Computed values

At the PET-OMat, harmonic (on a structure that the potential relaxed and DFT didn't) level, BaCuSi₂O₆ (Cmcm) shows an upper edge divided by lower edge of the lowest-frequency gap in the phonon spectrum computed with a machine-learning force field (1 without a gap) of 1.08, a zero-point energy from a machine-learned potential of 77.6 meV per atom, a harmonic lattice entropy at 298 K from ML force field phonons of 207 J/(mol K) and a MLIP harmonic CV(298 K) of 177 J/(mol K).
According to a learned potential, quasi-harmonic to first order, at constant pressure, on a structure that the potential relaxed and DFT didn't, Zr₃W₂Al₃B (P6₃/mcm) has a heat capacity at constant pressure at 300 K by a learned potential of 198.0 J/(mol K).
According to PET-OMAD-S (machine-learned potential), ScAu₂ (I4/mmm) has a lowest zone-center optical phonon frequency (negative if imaginary) of 98.13 1/cm, a directionally averaged linear coefficient of thermal expansion (CTE) at room temperature of 12.51 10⁻⁶/K, an in-plane (⊥ c) coefficient of linear thermal expansion at room temperature of 12.38 10⁻⁶/K, a CTE ∥ c at room temperature of 12.77 10⁻⁶/K, a Gruneisen gamma at room temperature of 2.144 and a Cp at room temperature of 73.68 J/(mol K).
At the PET-OMAD-S (machine-learned potential) level, BN (F4̄3m) shows a directionally averaged linear coefficient of thermal expansion (CTE) at room temperature of 1.788 10⁻⁶/K, a Gruneisen gamma at room temperature of 0.808, a Cp at room temperature of 17.086 J/(mol K) and an entropy (298.15 K) of 7.214 J/(mol K). Measurements on it find a linear thermal expansion coefficient of 3.5 10⁻⁶/K (cubic) and a heat capacity of 15.6 J/(mol K) (cubic). Measurements on BN (phase not stated) find a standard entropy of 15 J/(mol K) (298 K).
According to PBEsol, quasi-harmonic to first order, at constant pressure, with the electrons' part, if any, Mg₄Rh₇As₆ (Im3̄m) has a heat capacity at constant pressure at 300 K by PBEsol of 408 J/(mol K).
At the PBEsol level, B1 KI (at a pressure of 2 GPa) shows a Cp at room temperature of 50.36 J/(mol K) and an entropy (298.15 K) of 97.88 J/(mol K). Experimentally, KI (Fm-3m) at ambient pressure has a heat capacity of 13.16 cal/(mol K) (298 K) and a standard entropy of 106.32 J/(mol K) (298.15 K).
According to PBEsol, harmonic, LiCaMg3Ge3 (Pmm2) (element: Ca) has a top-to-bottom frequency ratio of the lowest-lying gap in the PBEsol phonon spectrum (1 when there is no gap) of 1, a PBEsol zero-point energy of 35.0 meV per atom, a S_vib (298 K, PBEsol) of 251.2 J/(mol K), a harmonic lattice specific heat at 298 K computed with the PBEsol functional of 184.0 J/(mol K), a PBEsol calcium phonon band center of 117 1/cm and a single-axis r.m.s. vibration amplitude of calcium at 298 K calculated with the PBEsol functional of 0.127 angstrom.
At the PBEsol level, zinc-blende AlP (F4̄3m) shows a directionally averaged linear coefficient of thermal expansion (CTE) at room temperature of 2.848 10⁻⁶/K, a Gruneisen gamma at room temperature of 0.444, a Cp at room temperature of 41.30 J/(mol K) and an entropy (298.15 K) of 42.52 J/(mol K). As measured, it has a linear thermal expansion coefficient of 4.5 10⁻⁶/K (300 K), a heat capacity of 42 J/(mol K) (298 K) and a standard entropy of 11.3 cal/(mol K) (298 K).
At the PBEsol level, In₂AlAs₃ (P3m1) shows a lowest zone-center optical phonon frequency (negative if imaginary) of 39.89 1/cm, a directionally averaged linear coefficient of thermal expansion (CTE) at room temperature of 4.398 10⁻⁶/K, an in-plane (⊥ c) coefficient of linear thermal expansion at room temperature of 4.252 10⁻⁶/K, a CTE ∥ c at room temperature of 4.690 10⁻⁶/K, a Gruneisen gamma at room temperature of 0.543 and a Cp at room temperature of 140.04 J/(mol K).
According to a learned potential, harmonic, on a structure that the potential relaxed and DFT didn't, Cs₂SnGeBr₆ (P2₁/m) has an upper edge divided by lower edge of the lowest-frequency gap in the phonon spectrum computed with a machine-learning force field (1 without a gap) of 1.07, a zero-point energy from a machine-learned potential of 15.7 meV per atom and a harmonic lattice entropy at 298 K from ML force field phonons of 530 J/(mol K).
At the a learned potential, harmonic, at constant volume, on a structure that the potential relaxed and DFT didn't level, GeIr2Se2S (P21) (element: Ge) shows a MLIP harmonic CV(298 K) of 135.0 J/(mol K).
At the PBEsol, harmonic level, NaLa2FeO6 (R-3) shows a S_vib (298 K, PBEsol) of 230 J/(mol K), a lowest phonon frequency at cell-doubling q-points (PBEsol, negative if imaginary) of 56 1/cm, a PBEsol maximum zone-center phonon frequency without the nonanalytic term of 681 1/cm, an average phonon frequency (PBEsol) of 315 1/cm, a PBEsol zero-point energy of 58.6 meV per atom and a top-to-bottom frequency ratio of the lowest-lying gap in the PBEsol phonon spectrum (1 when there is no gap) of 1.16.
At the a learned potential, quasi-harmonic to first order, at constant pressure, on a structure that the potential relaxed and DFT didn't level, Y4Sn3 (I-43d) shows a heat capacity at constant pressure at 300 K by a learned potential of 171.5 J/(mol K).
According to PET-OMat, harmonic (on a structure that the potential relaxed and DFT didn't), RbNi3O6 (Cmcm) (element: Ni) has an upper edge divided by lower edge of the lowest-frequency gap in the phonon spectrum computed with a machine-learning force field (1 without a gap) of 1, a zero-point energy from a machine-learned potential of 70.9 meV per atom, a harmonic lattice entropy at 298 K from ML force field phonons of 183 J/(mol K), a MLIP harmonic CV(298 K) of 184 J/(mol K), a Ni phonon band center (MLIP) of 328 1/cm and a √⟨u²⟩ per Cartesian direction for Ni at T = 298 K (machine-learned force field) of 0.071 angstrom.
According to PBEsol, harmonic, at constant volume, BaCa₂Bi₂ (P3̄m1) (element: Ca) has a harmonic lattice specific heat at 298 K computed with the PBEsol functional of 121.5 J/(mol K).
According to r²SCAN+rVV10, harmonic, Na₃In₄Te₈ (P422) (element: Na, at: M) has an upper edge divided by lower edge of the lowest-frequency gap in the r2SCAN phonon spectrum (set to 1 without a gap) of 1, a zero-point energy (ZPE) calculated with r2SCAN of 17.6 meV per atom, a harmonic vibrational entropy at 298 K from r2SCAN of 728 J/(mol K), a DFT-r2SCAN lowest phonon wavenumber at q = M (negative for an imaginary mode) of 11 1/cm, an average vibrational frequency of Na (r2SCAN) of 88 1/cm and a mean force constant of Na (r2SCAN) of 11 N/m.